When PbZnSSe (R3m) is calculated with hybrid DFT (HSE06), the cell volume (hexagonal axes) is 1015 Å³ and the number of formula units Z is 9.